Calculated properties

compound  space group  system  functional  result
Bi6 O16 P2 Ti1  C2, monoclinic  -  r2SCAN meta-GGA  dominant Raman mode frequency 108 cm^-1; area percentage of the strongest Raman peak 9; Raman efficiency (strongest line) 140 ×10⁻⁹ per cm per sr; total Raman efficiency S$_{tot}$ 1700 ×10⁻⁹ per cm per sr; average ion-clamped dielectric constant 4.94
Ge2 O8 Sn1 Zr1  Cmmm, orthorhombic  1 + 1 superlattice  rigid-ion Morse (force field)  volume 10.9 Å³ per atom
Ba1 S2 Zn1  Pnma, orthorhombic  -  r2SCAN+rVV10 shifted to the HSE06 gap  n$_{a}$(589 nm) 2.28; refractive index along the b axis at 589 nm 2.32; refractive index n in the crystallographic c direction at λ = 589 nm 2.27
Al10 Hf1 Ru2  Cmcm, orthorhombic  -  r2SCAN meta-GGA  Ru–Al nearest-neighbor distance 2.53 Å; closest Al–Al contact distance 2.62 Å; Hf–Al nearest-neighbor distance 3.04 Å